- NaCo2CrF8 (Cmmm, orthorhombic): r2SCAN+U electron DOS effective mass 3.6 m0, electron effective density of states (Nc) at 300 K 1.7e+20 cm^-3, separation between the lowest conduction band and the next one of the same spin 0.37 eV, hole mass 18 m0, density-of-states mass md* for holes 16 m0, valence band effective density of states Nv at 300 K 1.6e+21 cm^-3
- W4MoCr5 (P4/mmm): r²SCAN bulk modulus B0 283 GPa